Fe2SnI8 in C2/m, no. 12 / r²SCAN+U+rVV10 / volume: 41 Å³ per atom
Sc6C2SeS3 in C2/m, no. 12 / HSE06 / theoretical band gap: 0.0 eV